DFT results

crystal, space group, system, theory, remark, result
CuNiRhSc, "F-43m, cubic", -, BLYP, -, mean Fermi velocity 3.638 10⁵ m/s
GaInZrY, "P4mm, tetragonal", -, DFT (r2SCAN), doubtful, mean Fermi velocity 3.233 10⁵ m/s
hcp Pt, "P63/mmc, hexagonal", -, DFT (PBEsol), -, mean Fermi velocity 3.822 10⁵ m/s; energy relative to the fcc structure 62.24 meV/atom
NiAs-type TiS, -, external pressure of 3 GPa, DFT (r2SCAN), -, mean Fermi velocity 2.730 10⁵ m/s
Cd2PtAg, P4/mmm, -, LDA+SOC, doubtful, mean Fermi velocity 8.304 10⁵ m/s
SnInSb, "P3m1, trigonal", [0001] axis strained uniaxially by -1.5%, HSEsol+SOC, doubtful, mean Fermi velocity 10.03 10⁵ m/s
CoSr2Ge, "R3m, rhombohedral", cell parameters taken from Sr2IrGe, hybrid DFT (HSE06), doubtful, mean Fermi velocity 3.791 10⁵ m/s
Ag2GeSn, "P4/mmm, tetragonal", -, DFT (r2SCAN), doubtful, mean Fermi velocity 10.70 10⁵ m/s
TlSb2, "P6/mmm, hexagonal", -, TPSS, doubtful, mean Fermi velocity 10.04 10⁵ m/s